First-principles data

Compound, Space group, Theory, Result
TiTa2Fe3, P4/mmm, DFT (r2SCAN), magnetic moment at the Ti site -0.67 μ_B; magnetic moment at the Ta site -0.34 μ_B
C18H20N4O6, P-1, r2SCAN+rVV10, E_above_hull 176 meV atom⁻¹; cohesive energy 4.94 eV per atom; density 1.53 g/cm³